* Sr₂Cr₃As₂O₂ (I4/mmm, no. 139): r2SCAN meta-GGA ΔE_f -1.6 eV/atom
* orthorhombic MnCoSi, dilute P impurity: r2SCAN meta-GGA (remark: it replaces Si; with a chemical potential of -0.52 eV for the replaced atom) solution energy relative to the elemental solute -0.91 eV